When CaPb2MgO6 [R3] is calculated with r²SCAN, the volume is 13.2 Å³/atom.
We ran rSCAN on ordered Ta0.5Nb0.5MnNi2 [#123] (SL with (m, n) = (1, 1)) and found that its volume is 12.7 Å³/atom.